Computed values

| crystal | space group | method | result |
|---|---|---|---|
| NaCl-type lanthanum monoantimonide | - | B3LYP | conventional cell volume (Z = 4) 292.2 Å³ |
| Ba4CoFeN4 | P6_3/m, hexagonal | r²SCAN | unit-cell volume (Z = 6) 1390 Å³ |